formula  space group  theory  result
ZnAl2Se4  I-42m  r2SCAN  volume of the conventional unit cell 335.6 Å³; number of atoms in the cell 14
Ruddlesden–Popper Cs2CdCl4  I4/mmm  BEEF-vdW  volume of the conventional unit cell 507.9 Å³; number of atoms in the cell 14
C15 ZrCr2  Fd-3m  r2SCAN  volume of the conventional unit cell (24 atoms) 359.2 Å³
Rb2AgNbS4  Fddd  HSE06  volume of the conventional unit cell 1986 Å³; number of formula units Z 8